Computed values

Calculations on SrGeSe₂ (space group Pmc2₁) with HSE06 + spin-orbit coupling yield a ni(600 K) of 9e+14 cm⁻³ and a ni(900 K) of 6.5e+16 cm⁻³.
Calculations on Ta₂Nb₇ (space group C2/m) with DFT (PBEsol) yield a DOS within ~0.2 eV of EF of 1.448 states/eV per atom.
With r²SCAN+rVV10 with dielectric-dependent hybrid r²SCAN band edges, we obtain for the P-4m2 CdZnTe₂(112) [zincblende (110)]/F-43m AlSb(110) interface (remark: not checked against measurements) a valence band offset Ev(CdZnTe₂) − Ev(AlSb) of -0.48 eV and a conduction band offset Ec(CdZnTe₂) − Ec(AlSb) of -0.35 eV.
Calculations on amorphous Si64Mg36 oxynitride with 43% N with DFT (r2SCAN) (remark: a learned potential made the glass) yield a static relative permittivity of 8.31.
With r²SCAN and HSE06, we obtain for PdS₂O₇ (space group P2₁/c) a vibrational frequency with the highest IR intensity of 1198 1/cm, an intensity of the strongest IR band of 1667 km/mol, a combined IR intensity of all vibrational modes of 7723 km/mol and a highest LO frequency of the IR-active modes of 1330 1/cm.
Calculations on NaScPuBr₆ (space group P-31c) with r²SCAN+U yield a magnitude of the Sc quadrupole coupling constant of 8.14 MHz, a highest nuclear quadrupole resonance frequency of scandium of 1.70 MHz, a Vzz(Br) of -12.8 ×10²¹ V/m², an EFG asymmetry (Br) of 0.58, a magnitude of the Br quadrupole coupling constant of 95.6 MHz and a highest nuclear quadrupole resonance frequency of bromine of 50.4 MHz.
Calculations on CdCN2 (space group P63/mmc) with the Bethe-Salpeter equation (on r²SCAN's bands) yield a Bethe-Salpeter binding energy Eb of the first singlet exciton of 0.449 eV, an energy spacing from the lowest singlet exciton (S1) to the first nondark one of 324 meV and a singlet–triplet exchange splitting of the lowest exciton of 48.8 meV.
Calculations on Y4Se7 (space group P-42m) with DFT (r2SCAN) yield a Vzz(Y) of 3.56 ×10²¹ V/m² and an EFG asymmetry (Y) of 0.20.